formula, symmetry, functional, result
tetragonal Cs2FeF5, "P4/mmm, No. 123", DFT (PBEsol), volume of the unit cell (8 atoms) 170.8 Å³
SiB3O6, P-6, DFT (r2SCAN), volume of the unit cell 506.0 Å³; number of formula units Z 2; volume per atom 25.30 Å³
rhombohedral CdIn2Cl6, "R3, No. 146", r2SCAN+rVV10, "volume of the unit cell (hexagonal axes, 27 atoms) 742.8 Å³"
Ge4S2SeTe, Cm, DFT (PBEsol), volume of the unit cell 350.5 Å³; number of formula units Z 2
tetragonal CoCl2 (cobalt chloride), "I4_1/amd, No. 141", r2SCAN+rVV10, volume of the unit cell 489.6 Å³; number of atoms in the cell 24
orthorhombic MoRuN2, "Cmc2_1, No. 36", DFT (PBE), volume of the unit cell (32 atoms) 322.2 Å³; volume per atom 10.07 Å³
CuPdAu7, P312, hybrid DFT (HSE06), volume of the unit cell 150.7 Å³; number of formula units Z 1
TiTaSiGe, Pmmm, DFT (r2SCAN), volume of the unit cell 125.8 Å³; number of atoms in the cell 8
HfNi2Si2, Fmmm, PET-OMAD-S (machine-learned potential), volume of the unit cell 265.1 Å³; number of atoms in the cell 20
NaV2O4, Pmmn, r2SCAN+U, volume of the unit cell (Z = 4) 333.5 Å³
trigonal Sn3SeTe2, "P-3m1, No. 164", DFT (PBEsol), volume of the unit cell (Z = 1) 176.5 Å³
trigonal HfSTe, "P-3m1, No. 164", r2SCAN+rVV10, volume of the unit cell 157.4 Å³; number of atoms in the cell 6
tetragonal InBiSe2, "P4/mmm, No. 123", DFT (r2SCAN), volume of the unit cell 109.2 Å³; number of formula units Z 1
orthorhombic HfNb2C, "Cmmm, No. 65", DFT-LDA, volume of the unit cell 123.9 Å³; number of atoms in the cell 8
Zn4GaSbSe8, P-4, r2SCAN+rVV10, volume of the unit cell 338.1 Å³; number of atoms in the cell 14
trigonal NbMoSiC3, "P3m1, No. 156", DFT (PBEsol), volume of the unit cell (Z = 2) 147.9 Å³
orthorhombic CsC8 (cesium graphite), "Cmmm, No. 65", DFT (r2SCAN), volume of the unit cell 254.5 Å³; number of formula units Z 2
tetragonal Cs2MgH4, "I4/mmm, No. 139", DFT (r2SCAN), volume of the unit cell (14 atoms) 273.4 Å³
AuSnBi, F-43m, hybrid DFT (HSE06), volume of the unit cell (12 atoms) 325.2 Å³
MgPb4TeS3Se, Cm, DFT (r2SCAN), volume of the unit cell 544.6 Å³; number of formula units Z 2
MgO (magnesium oxide), -, MACE-MPA-0 (machine-learned potential), volume of the unit cell 77.12 Å³; number of atoms in the cell 8
CsBiIn2Br6, R3, PET-OMat-S (machine-learned potential), "volume of the unit cell (hexagonal axes, 30 atoms) 1317 Å³; volume per atom 43.92 Å³"
tetragonal MoMnAs, "P4/nmm, No. 129", DFT (PBEsol), volume of the unit cell 91.78 Å³; number of atoms in the cell 6
perovskite neodymium scandate, -, DFT (r2SCAN), volume of the unit cell (20 atoms) 259.4 Å³; volume per atom 12.97 Å³